1. Ti$_4$CoNi (P4/mmm): DFT (r2SCAN) electronic DOS at the Fermi energy 0.73 per eV per atom
2. Ta4CoAs (P4/mcc): DFT (r2SCAN) electronic DOS at the Fermi energy 0.39 per eV per atom
3. Pd7SnP2 (I4/mmm): DFT (r2SCAN) electronic DOS at the Fermi energy 0.47 per eV per atom
4. Y$_2$Ir$_2$Ga (Immm): DFT (r2SCAN) electronic DOS at the Fermi energy 0.50 per eV per atom
5. TiTaCuAu (P4mm): DFT (r2SCAN) electronic DOS at the Fermi energy 0.40 per eV per atom
6. MgCrTiS4 (Imma): DFT (r2SCAN) electronic DOS at the Fermi energy 0.18 per eV per atom
7. Ti$_4$Zn$_5$ (I4/mmm): DFT (r2SCAN) electronic DOS at the Fermi energy 0.40 per eV per atom
8. YNi$_2$B (P6$_2$22): DFT (r2SCAN) electronic DOS at the Fermi energy 0.28 per eV per atom